DFT results

At the GGA-PBE level, ZnCdO2 (P4/mmm) shows a unit cell volume of 48.59 Å³ and a number of formula units Z of 1.
At the LDA level, α-germanium shows a unit cell volume (8 atoms) of 181.0 Å³ and a volume per atom of 22.62 Å³.
At the SevenNet-0 (machine-learned potential) level, antiperovskite La3InC shows a unit cell volume of 144.1 Å³, a number of formula units Z of 1 and a volume per atom of 28.82 Å³.
At the BEEF-vdW level, RhCo7 (Fm-3m) shows a unit cell volume (Z = 4) of 370.3 Å³ and a volume per atom of 11.57 Å³.
At the r²SCAN level, Sc4GeC2S (P-6m2) shows a unit cell volume (Z = 1) of 128.6 Å³ and a volume per atom of 16.07 Å³.
According to GGA-PBE, MgSnN2 (R3m) has a unit cell volume (hexagonal axes) of 173.6 Å³ and a number of formula units Z of 3.
According to r²SCAN, Al2Ge (Pmma) has a unit cell volume of 346.5 Å³ and a number of atoms in the cell of 18.
According to GGA-PBEsol, WPt2 (Immm) has a unit cell volume of 89.82 Å³, a number of atoms in the cell of 6 and a volume per atom of 14.97 Å³.
At the r²SCAN+rVV10 level, ScNpBr6 (C2/m) shows a unit cell volume (16 atoms) of 518.4 Å³.
According to PET-MAD-S 1.6+D3(BJ) (machine-learned potential), MgCd2Te3 (Cmc21) has a unit cell volume (Z = 4) of 816.6 Å³.
At the GGA-PBEsol level, BaCaMn2O5 (P4/mmm) (remark: not the ground state) shows a unit cell volume (Z = 1) of 109.9 Å³.
According to LDA, rock-salt PbSe (Fm-3m) has a unit cell volume (8 atoms) of 219.7 Å³.
At the r²SCAN level, La6AgAu3 (P21/m) shows a unit cell volume of 592.0 Å³, a number of atoms in the cell of 20 and a volume per atom of 29.60 Å³.
At the optB86b-vdW level, LiBa4Ga5Se12 (P-421c) shows a unit cell volume (44 atoms) of 1219 Å³.
At the GGA-PBEsol level, Ti4MoC4 (I4/m) shows a unit cell volume of 196.2 Å³ and a number of formula units Z of 2.
According to r²SCAN, HfCoGe2Si2 (R3m) has a unit cell volume (hexagonal axes) of 288.8 Å³ and a number of formula units Z of 3.
According to PET-OMat-S+D3(BJ) (machine-learned potential), SnSSe (Cm) has a unit cell volume of 728.2 Å³ and a number of atoms in the cell of 30.
According to PET-MAD-S 1.6+D3(BJ) (machine-learned potential), Ga4TeSe2S (R3m) has a unit cell volume (hexagonal axes, 24 atoms) of 598.6 Å³.
According to r²SCAN, Dy2Co3Ge5 (C2/c) has a unit cell volume of 639.6 Å³ and a number of formula units Z of 4.
At the r²SCAN+rVV10 level, KSmSe2 (R-3m) shows a unit cell volume (hexagonal axes, 12 atoms) of 357.0 Å³.
According to PBE+D3(BJ), NbH5 (I4/m) has a unit cell volume of 68.94 Å³ and a number of atoms in the cell of 12.
At the optPBE-vdW level, Ti2CuGe (P4/mmm) shows a unit cell volume of 60.32 Å³, a number of formula units Z of 1 and a volume per atom of 15.08 Å³.
At the HSE06 level, β-Al2TiO5 (Cmcm) shows a unit cell volume (Z = 4) of 323.2 Å³.
At the HSE06+D3 level, Sr2TeCl2 (R-3m) shows a unit cell volume (hexagonal axes) of 514.9 Å³, a number of formula units Z of 3 and a volume per atom of 34.33 Å³.